Simulation summary

r2SCAN run on MnSnF6 (R-3, rhombohedral) finished: unit cell volume (hexagonal axes) = 347.0 Å³, number of formula units Z = 3, volume per atom = 14.46 Å³
SevenNet-l3i5 (machine-learned potential) run on PtPd2NiSi4 (Pm, monoclinic) finished: unit cell volume = 115.9 Å³, number of formula units Z = 1